{"compound": "BiLu3O3", "space_group": "C2/m", "method": "r²SCAN + SOC", "remark": "The undoped crystal's own electrons and holes change the coefficient by 10 μV/K or more up to 10¹⁸ per cm³ at 300 K, up to 10¹⁹ at 600 K and up to 10²⁰ at 900 K, and the second set's often at heavier doping and lower temperature too. Those values hang on the gap, and on giving electrons and holes the same relaxation time. r2SCAN usually makes a gap too narrow. HSE06 gives these bands a gap of 0.48 eV", "undoped carriers of each sign (300 K) [per cm³]": 6.9e+17, "undoped carriers of each sign (600 K) [per cm³]": 2.1e+19, "undoped carriers of each sign (900 K) [per cm³]": 7.6e+19}
{"compound": "Ca6Si2NF", "space_group": "Fm-3m", "method": "HSE06 + SOC", "undoped carriers of each sign (300 K) [per cm³]": 1.9e+13, "undoped carriers of each sign (600 K) [per cm³]": 4e+16, "undoped carriers of each sign (900 K) [per cm³]": 7.2e+17}
{"compound": "Ag2O2Pd", "space_group": "Immm", "method": "r²SCAN + SOC", "remark": "The undoped crystal's own electrons and holes change the coefficient by 10 μV/K or more up to 10¹⁸ per cm³ at 300 K, up to 10²⁰ at 600 K and up to 10²⁰ at 900 K, and the second set's often at heavier doping and lower temperature too. Those values, of which some even have their sign reversed, hang on the gap, and on giving electrons and holes the same relaxation time. r2SCAN usually makes a gap too narrow. HSE06 gives these bands a gap of 1.10 eV", "undoped carriers of each sign (300 K) [per cm³]": 2.9e+17, "undoped carriers of each sign (600 K) [per cm³]": 1.1e+19, "undoped carriers of each sign (900 K) [per cm³]": 5.1e+19}
{"compound": "diamond-cubic germanium", "method": "r²SCAN + SOC", "remark": "The undoped crystal's own electrons and holes change the coefficient by 10 μV/K or more up to 10¹⁹ per cm³ at 600 K and up to 10¹⁹ at 900 K, and the second set's often at heavier doping and lower temperature too. Those values, of which some even have their sign reversed, hang on the gap, and on giving electrons and holes the same relaxation time. r2SCAN usually makes a gap too narrow. HSE06 gives these bands a gap of 0.69 eV", "undoped carriers of each sign (300 K) [per cm³]": 1.1e+16, "undoped carriers of each sign (600 K) [per cm³]": 9e+17, "undoped carriers of each sign (900 K) [per cm³]": 5.5e+18}
{"compound": "AgBiMo2O8", "space_group": "I-4m2", "method": "r²SCAN + SOC", "undoped carriers of each sign (900 K) [per cm³]": 6.9e+15}
{"compound": "As2MgZn2", "space_group": "P-3m1", "method": "HSE06 + SOC", "undoped carriers of each sign (300 K) [per cm³]": 1.8e+14, "undoped carriers of each sign (600 K) [per cm³]": 1.6e+17, "undoped carriers of each sign (900 K) [per cm³]": 2.1e+18}
{"compound": "HfZr2Ni3PdAs4", "space_group": "Pm", "method": "HSE06 + SOC", "undoped carriers of each sign (300 K) [per cm³]": 3.6e+20, "undoped carriers of each sign (600 K) [per cm³]": 4.1e+20, "undoped carriers of each sign (900 K) [per cm³]": 5.1e+20}
{"compound": "erniggliite (As2S6SnTl2)", "method": "r²SCAN + SOC", "remark": "The undoped crystal's own electrons and holes change the coefficient by 10 μV/K or more up to 10¹⁸ per cm³ at 900 K, and the second set's often at heavier doping and lower temperature too. Those values hang on the gap, and on giving electrons and holes the same relaxation time. r2SCAN usually makes a gap too narrow. HSE06 gives these bands a gap of 1.64 eV", "undoped carriers of each sign (900 K) [per cm³]": 7.7e+16}